At the r2SCAN+rVV10 level, TlF2 (P21/c) shows a density of 7.93 g/cm^3 and an E_coh per atom of 3.39 eV atom⁻¹.